## trigonal Sr3SSe2 in P-3m1, #164, point defect S_i^0, 24-atom cell, from the pure elements
DFT (PBEsol) results
E_form: 1.28 eV

## triclinic La3Au8Al3 in P-1, #2, point defect V_La^0 (8-fold site), 28-atom cell, from the pure elements
r2SCAN meta-GGA results
E_form: 3.42 eV